First-principles data

At the PET-MAD-S 1.6 (machine-learned potential) level, La3AlC (Pm-3m) shows a unit cell volume of 138.6 Å³, a number of atoms in the cell of 5 and a volume per atom of 27.73 Å³.
According to GGA-PBE, LaPtP (lanthanum platinum phosphide) (I4$_1$md) has a unit cell volume of 256.4 Å³ and a number of atoms in the cell of 12.